Computed values

We ran DFT-r2SCAN on the potassium lithium cobalt hydride K₂LiCoH₆ in P-3m1, #164 (T = 300 K) and found that its lattice thermal conductivity within one 100 nm grain (a) is 4.1 W/(m K), its lattice thermal conductivity within one 100 nm grain (b) is 4.1 W/(m K) and its lattice thermal conductivity within one 100 nm grain (c) is 8.6 W/(m K).
When SrAg2V4O12 in P4/nbm (at 300 K) is calculated with DFT-r2SCAN, the lattice thermal conductivity within one 100 nm grain (a) is 1.3 W/(m K), the lattice thermal conductivity within one 100 nm grain (b) is 1.3 W/(m K) and the lattice thermal conductivity within one 100 nm grain (c) is 1.3 W/(m K).
We ran DFT-r2SCAN on the magnesium molybdenum nitride Mg₃MoN₄ in C2/m, #12 (T = 300 K) and found that its lattice thermal conductivity within one 100 nm grain (a) is 11 W/(m K), its lattice thermal conductivity within one 100 nm grain (b) is 7.8 W/(m K) and its lattice thermal conductivity within one 100 nm grain (c) is 7.9 W/(m K).
We ran r2SCAN+U on Ba₂La₂NiTe₂O₁₂ in R-3, #148 (T = 300 K) and found that its lattice thermal conductivity within one 100 nm grain (a) is 2.2 W/(m K), its lattice thermal conductivity within one 100 nm grain (b) is 2.2 W/(m K) and its lattice thermal conductivity within one 100 nm grain (c) is 1.8 W/(m K).
When melilite-type K₂CoV₂O₇ (T = 300 K) is calculated with r2SCAN+U, the lattice thermal conductivity within one 100 nm grain (a) is 1.1 W/(m K), the lattice thermal conductivity within one 100 nm grain (b) is 1.1 W/(m K) and the lattice thermal conductivity within one 100 nm grain (c) is 0.56 W/(m K).
We ran DFT-r2SCAN on the magnesium tantalum oxide MgTa₂O₆ in P321, #150 (T = 600 K) and found that its lattice thermal conductivity within one 100 nm grain (a) is 2.5 W/(m K), its lattice thermal conductivity within one 100 nm grain (b) is 2.5 W/(m K) and its lattice thermal conductivity within one 100 nm grain (c) is 3.5 W/(m K).
When the tantalum vanadium oxide TaVO₄ in I4₁md, #109 (T = 300 K) is calculated with r2SCAN+U, the lattice thermal conductivity within one 100 nm grain (a) is 6.9 W/(m K), the lattice thermal conductivity within one 100 nm grain (b) is 6.9 W/(m K) and the lattice thermal conductivity within one 100 nm grain (c) is 6.4 W/(m K).
When the iron arsenide FeAs₄ in C2/m, #12 (T = 600 K) is calculated with DFT-r2SCAN, the lattice thermal conductivity within one 100 nm grain (a) is 7.9 W/(m K), the lattice thermal conductivity within one 100 nm grain (b) is 9.3 W/(m K) and the lattice thermal conductivity within one 100 nm grain (c) is 6.3 W/(m K).
When Y₃CuSiS₇ in P6₃, #173 (T = 600 K) is calculated with DFT-r2SCAN, the lattice thermal conductivity within one 100 nm grain (a) is 0.94 W/(m K), the lattice thermal conductivity within one 100 nm grain (b) is 0.94 W/(m K) and the lattice thermal conductivity within one 100 nm grain (c) is 1.2 W/(m K).
We ran DFT-r2SCAN on SrBiSbO₆ in P-31c, #163 (T = 600 K) and found that its lattice thermal conductivity within one 100 nm grain (a) is 3.1 W/(m K), its lattice thermal conductivity within one 100 nm grain (b) is 3.1 W/(m K) and its lattice thermal conductivity within one 100 nm grain (c) is 1.4 W/(m K).
We ran r2SCAN+rVV10 on YPS₄ in P-1, #2 (T = 600 K) and found that its lattice thermal conductivity within one 100 nm grain (a) is 1.4 W/(m K), its lattice thermal conductivity within one 100 nm grain (b) is 1.1 W/(m K) and its lattice thermal conductivity within one 100 nm grain (c) is 0.38 W/(m K).
We ran r2SCAN+rVV10 on the cesium neodymium cadmium telluride CsNdCdTe₃ in Cmcm, #63 (T = 300 K) and found that its lattice thermal conductivity within one 100 nm grain (a) is 1.1 W/(m K), its lattice thermal conductivity within one 100 nm grain (b) is 0.33 W/(m K) and its lattice thermal conductivity within one 100 nm grain (c) is 0.78 W/(m K).
We ran r2SCAN+rVV10 on the magnesium manganese indium selenide MgMnIn₄Se₈ in R3m, #160 (T = 600 K) and found that its lattice thermal conductivity within one 100 nm grain (a) is 1.0 W/(m K), its lattice thermal conductivity within one 100 nm grain (b) is 1.0 W/(m K) and its lattice thermal conductivity within one 100 nm grain (c) is 0.99 W/(m K).
We ran DFT-r2SCAN on double perovskite Ca₂MgTeO₆ (T = 300 K) and found that its lattice thermal conductivity within one 100 nm grain (a) is 4.3 W/(m K), its lattice thermal conductivity within one 100 nm grain (b) is 4.1 W/(m K) and its lattice thermal conductivity within one 100 nm grain (c) is 4.5 W/(m K).
When Ag₂FeGeS₄ in I-4, #82 (T = 300 K) is calculated with DFT-r2SCAN, the lattice thermal conductivity within one 100 nm grain (a) is 0.74 W/(m K), the lattice thermal conductivity within one 100 nm grain (b) is 0.74 W/(m K) and the lattice thermal conductivity within one 100 nm grain (c) is 0.65 W/(m K).
When hexagonal LaPO₄ (T = 600 K) is calculated with DFT-r2SCAN, the lattice thermal conductivity within one 100 nm grain (a) is 1.6 W/(m K), the lattice thermal conductivity within one 100 nm grain (b) is 1.6 W/(m K) and the lattice thermal conductivity within one 100 nm grain (c) is 2.5 W/(m K).
When the strontium yttrium aluminum oxide Sr₆Y₂Al₄O₁₅ in C2, #5 (T = 300 K) is calculated with DFT-r2SCAN, the lattice thermal conductivity within one 100 nm grain (a) is 1.1 W/(m K), the lattice thermal conductivity within one 100 nm grain (b) is 1.0 W/(m K) and the lattice thermal conductivity within one 100 nm grain (c) is 1.1 W/(m K).
We ran DFT-r2SCAN on Hf3N4 in C2/m (at 300 K) and found that its lattice thermal conductivity within one 100 nm grain (a) is 5.9 W/(m K), its lattice thermal conductivity within one 100 nm grain (b) is 12 W/(m K) and its lattice thermal conductivity within one 100 nm grain (c) is 6.7 W/(m K).
When CaPdP₂O₇ in Imma, #74 (T = 600 K) is calculated with DFT-r2SCAN, the lattice thermal conductivity within one 100 nm grain (a) is 1.9 W/(m K), the lattice thermal conductivity within one 100 nm grain (b) is 1.7 W/(m K) and the lattice thermal conductivity within one 100 nm grain (c) is 1.9 W/(m K).
When Ga₂CrSbO₈ in Cmmm, #65 (T = 300 K) is calculated with r2SCAN+U, the lattice thermal conductivity within one 100 nm grain (a) is 9.7 W/(m K), the lattice thermal conductivity within one 100 nm grain (b) is 5.9 W/(m K) and the lattice thermal conductivity within one 100 nm grain (c) is 10 W/(m K).
When the nickel manganese sulfide NiMnS₄ in C2/m, #12 (T = 300 K) is calculated with r2SCAN+rVV10 (remark: metallic, and in good metals electrons carry most of the heat; the lattice part leaves out scattering by electrons, so may be too high), the lattice thermal conductivity within one 100 nm grain (a) is 6.5 W/(m K), the lattice thermal conductivity within one 100 nm grain (b) is 33 W/(m K) and the lattice thermal conductivity within one 100 nm grain (c) is 25 W/(m K).
When the barium copper aluminum fluoride Ba₂Cu₂AlF₁₂ in P-1, #2 (T = 300 K) is calculated with DFT-r2SCAN, the lattice thermal conductivity within one 100 nm grain (a) is 1.6 W/(m K), the lattice thermal conductivity within one 100 nm grain (b) is 1.4 W/(m K) and the lattice thermal conductivity within one 100 nm grain (c) is 1.4 W/(m K).
We ran DFT-r2SCAN on AgCuPO4 in I-4 (at 300 K) and found that its lattice thermal conductivity within one 100 nm grain (a) is 2.0 W/(m K), its lattice thermal conductivity within one 100 nm grain (b) is 2.0 W/(m K) and its lattice thermal conductivity within one 100 nm grain (c) is 0.81 W/(m K).
We ran r2SCAN+U on Sr₆YMn(BO₃)₆ in P-1, #2 (T = 600 K) and found that its lattice thermal conductivity within one 100 nm grain (a) is 1.2 W/(m K), its lattice thermal conductivity within one 100 nm grain (b) is 1.2 W/(m K) and its lattice thermal conductivity within one 100 nm grain (c) is 1.1 W/(m K).
When the barium aluminum arsenide Ba₃AlAs₃ in Cmce, #64 (T = 600 K) is calculated with r2SCAN+rVV10, the lattice thermal conductivity within one 100 nm grain (a) is 0.55 W/(m K), the lattice thermal conductivity within one 100 nm grain (b) is 0.52 W/(m K) and the lattice thermal conductivity within one 100 nm grain (c) is 0.55 W/(m K).
When the lead zinc fluoride PbZnF₆ in R-3, #148 (T = 300 K) is calculated with DFT-r2SCAN, the lattice thermal conductivity within one 100 nm grain (a) is 3.0 W/(m K), the lattice thermal conductivity within one 100 nm grain (b) is 3.0 W/(m K) and the lattice thermal conductivity within one 100 nm grain (c) is 4.0 W/(m K).
We ran DFT-r2SCAN on La₃O₄Br in Cmcm, #63 (T = 600 K) and found that its lattice thermal conductivity within one 100 nm grain (a) is 2.0 W/(m K), its lattice thermal conductivity within one 100 nm grain (b) is 0.97 W/(m K) and its lattice thermal conductivity within one 100 nm grain (c) is 1.7 W/(m K).
We ran r2SCAN+rVV10 on the calcium sulfide Ca₆S₅ in C2/m, #12 (T = 300 K) and found that its lattice thermal conductivity within one 100 nm grain (a) is 7.4 W/(m K), its lattice thermal conductivity within one 100 nm grain (b) is 6.7 W/(m K) and its lattice thermal conductivity within one 100 nm grain (c) is 7.5 W/(m K).
When the vanadium selenide VSe₃ in P2₁/m, #11 (T = 300 K) is calculated with r2SCAN+rVV10, the lattice thermal conductivity within one 100 nm grain (a) is 0.50 W/(m K), the lattice thermal conductivity within one 100 nm grain (b) is 6.0 W/(m K) and the lattice thermal conductivity within one 100 nm grain (c) is 0.57 W/(m K).
When BaAl₂Se₂S₂ in Cccm, #66 (T = 600 K) is calculated with r2SCAN+rVV10, the lattice thermal conductivity within one 100 nm grain (a) is 1.7 W/(m K), the lattice thermal conductivity within one 100 nm grain (b) is 1.0 W/(m K) and the lattice thermal conductivity within one 100 nm grain (c) is 0.70 W/(m K).
We ran DFT-r2SCAN on Ge2ON2 in Cmc21 (at 600 K) and found that its lattice thermal conductivity within one 100 nm grain (a) is 7.7 W/(m K), its lattice thermal conductivity within one 100 nm grain (b) is 10 W/(m K) and its lattice thermal conductivity within one 100 nm grain (c) is 11 W/(m K).
We ran r2SCAN+rVV10 on the lanthanum scandium selenide LaScSe₃ in Pnma, #62 (T = 600 K) and found that its lattice thermal conductivity within one 100 nm grain (a) is 0.69 W/(m K), its lattice thermal conductivity within one 100 nm grain (b) is 1.2 W/(m K) and its lattice thermal conductivity within one 100 nm grain (c) is 0.68 W/(m K).